When the magnesium cobalt chromium sulfide MgCoCrS4 (Imma, #74) is calculated with r²SCAN, the avg. Bader vol. (Mg) is 6.3 Å^3, the avg. Bader vol. (Co) is 9.6 Å^3, the avg. Bader vol. (Cr) is 9.7 Å^3 and the avg. Bader vol. (S) is 24.6 Å^3. When intermetallic TiPdSn (P6_3/mmc, #194) is calculated with r²SCAN, the g(EF) is 0.56 per eV per atom.